First-principles data

At the r2SCAN+rVV10, harmonic level, AgTaI6 in R-3 (element: Ag) shows an upper bound over lower bound of the lowest forbidden phonon frequency range (DFT-r2SCAN, 1 if there is none) of 1.08, a zero-point energy (r2SCAN) of 15.6 meV per atom, a r2SCAN vibrational entropy at 298 K of 412.0 J/(mol K), a r2SCAN Ag-projected mean phonon frequency ⟨ω⟩ of 55 cm^-1, a ⟨F⟩_Ag (r²SCAN) of 24 N/m and a single-axis r.m.s. atomic displacement √⟨u²⟩ of Ag at T = 0 K (r2SCAN meta-GGA) of 0.0606 Å.
In experiments on CuIn3Se5 (phase not stated), the standard entropy is 373 J/(mol K) (298 K, EMF). According to r2SCAN+rVV10, harmonic, CuIn3Se5 in P21 has an upper bound over lower bound of the lowest forbidden phonon frequency range (DFT-r2SCAN, 1 if there is none) of 1.17, a zero-point energy (r2SCAN) of 24.8 meV per atom and a r2SCAN vibrational entropy at 298 K of 365.4 J/(mol K).
At the r2SCAN, harmonic level, Ag5Au2 in C2/c, No. 15 shows an upper bound over lower bound of the lowest forbidden phonon frequency range (DFT-r2SCAN, 1 if there is none) of 1, a zero-point energy (r2SCAN) of 18.6 meV per atom and a r2SCAN vibrational entropy at 298 K of 315.7 J/(mol K).
According to r2SCAN+rVV10, harmonic, SrIn2I8 in C2/m has an upper bound over lower bound of the lowest forbidden phonon frequency range (DFT-r2SCAN, 1 if there is none) of 1.23, a zero-point energy (r2SCAN) of 15.2 meV per atom and a r2SCAN vibrational entropy at 298 K of 608 J/(mol K).
At the r2SCAN, harmonic level, Al4Au4Ba3O10Sr3 in R3, No. 146 (element: Au) shows an upper bound over lower bound of the lowest forbidden phonon frequency range (DFT-r2SCAN, 1 if there is none) of 1.02, a zero-point energy (r2SCAN) of 53.8 meV per atom, a r2SCAN vibrational entropy at 298 K of 710 J/(mol K), a r2SCAN Au-projected mean phonon frequency ⟨ω⟩ of 53 cm^-1, a ⟨F⟩_Au (r²SCAN) of 39 N/m and a single-axis r.m.s. atomic displacement √⟨u²⟩ of Au at T = 0 K (r2SCAN meta-GGA) of 0.0434 Å.
According to r2SCAN, harmonic, BaO6W2 in C2/m, No. 12 (element: Ba) has an upper bound over lower bound of the lowest forbidden phonon frequency range (DFT-r2SCAN, 1 if there is none) of 1.03, a zero-point energy (r2SCAN) of 67.2 meV per atom, a r2SCAN vibrational entropy at 298 K of 196.2 J/(mol K), a r2SCAN Ba-projected mean phonon frequency ⟨ω⟩ of 93 cm^-1, a ⟨F⟩_Ba (r²SCAN) of 85 N/m and a single-axis r.m.s. atomic displacement √⟨u²⟩ of Ba at T = 0 K (r2SCAN meta-GGA) of 0.0393 Å.
According to r2SCAN, harmonic, Ge5Nb19 in Pmmm, No. 47 has an upper bound over lower bound of the lowest forbidden phonon frequency range (DFT-r2SCAN, 1 if there is none) of 1, a zero-point energy (r2SCAN) of 29.5 meV per atom and a r2SCAN vibrational entropy at 298 K of 802 J/(mol K).
At the r2SCAN, harmonic level, Ge5Ni3Sc2 in Cmc2_1, No. 36 shows an upper bound over lower bound of the lowest forbidden phonon frequency range (DFT-r2SCAN, 1 if there is none) of 1, a zero-point energy (r2SCAN) of 32.4 meV per atom and a r2SCAN vibrational entropy at 298 K of 321 J/(mol K).
According to r2SCAN, harmonic, Mg2VO4 in Cm has an upper bound over lower bound of the lowest forbidden phonon frequency range (DFT-r2SCAN, 1 if there is none) of 1.3, a zero-point energy (r2SCAN) of 74.1 meV per atom and a r2SCAN vibrational entropy at 298 K of 106.4 J/(mol K).
At the r2SCAN, harmonic level, InAl2N3 in Cmc21 shows an upper bound over lower bound of the lowest forbidden phonon frequency range (DFT-r2SCAN, 1 if there is none) of 1.23, a zero-point energy (r2SCAN) of 86.2 meV per atom and a r2SCAN vibrational entropy at 298 K of 83.4 J/(mol K).
According to r2SCAN, harmonic, O3PRb in C2/c, No. 15 has an upper bound over lower bound of the lowest forbidden phonon frequency range (DFT-r2SCAN, 1 if there is none) of 1.14, a zero-point energy (r2SCAN) of 82.1 meV per atom and a r2SCAN vibrational entropy at 298 K of 110.5 J/(mol K).
According to r2SCAN+rVV10, harmonic, Bi2O2S3Sr2 in C2/m, No. 12 has an upper bound over lower bound of the lowest forbidden phonon frequency range (DFT-r2SCAN, 1 if there is none) of 1.1, a zero-point energy (r2SCAN) of 36.5 meV per atom and a r2SCAN vibrational entropy at 298 K of 299.7 J/(mol K).